Computed values

Within r2SCAN+rVV10, Ba3BAsS7 [Pnma, #62] is found to have an energy of formation of -1.49 eV per atom.

CrCd12As23 [P1, #1] was studied in r2SCAN+rVV10, where its density equals 5.81 g/cm³, its energy above competing phases equals 90 meV/atom, its cohesive energy equals 2.56 eV/atom and its states at Fermi level equals 0.10 per eV per atom.

LuRhO3 [Pnma, #62] was studied in r²SCAN, where its mean Bader charge (Lu) equals 2.22 e, its mean Bader charge (Rh) equals 1.31 e and its mean Bader charge (O) equals -1.17 e.

Within r²SCAN, tetragonal CePdAl3 is found to have a field gradient Vzz (Pd) of 0.39 ×10²¹ V/m², a field gradient's asymmetry (Pd) of 0.27, a quadrupole coupling size (Pd) of 6.27 MHz and a highest NQR line (Pd) of 1.85 MHz.

HfCoGe2 [P4/nmm, #129] (biaxial ε_∥ = +3%, (110) plane) was studied in PET-OMat-S (machine-learned potential), where its lowest optical phonon at the zone centre (negative if imaginary) equals 78.18 cm⁻¹.

Within r²SCAN, Ce3FeInS7 [P63, #173] is found to have a field gradient Vzz (Fe) of 14.9 ×10²¹ V/m², a field gradient's asymmetry (Fe) of 0.21, a field gradient Vzz (In) of -2.61 ×10²¹ V/m², a field gradient's asymmetry (In) of 0.21, a quadrupole coupling size (In) of 48.7 MHz and a highest NQR line (In) of 8.08 MHz.

ordered Mg0.5Cd0.5S [C2/m, #12] was studied in r²SCAN, where its elastic constant (C11) equals 142 GPa, its elastic constant (C12) equals 48.5 GPa, its elastic constant (C13) equals 51.2 GPa, its elastic constant (C22) equals 142 GPa, its elastic constant (C23) equals 50.5 GPa and its elastic constant (C33) equals 140 GPa.

Within r2SCAN+rVV10, InSbS2 [Pm, #6] is found to have a density of 4.82 g/cm³ and a cohesive energy of 3.43 eV/atom.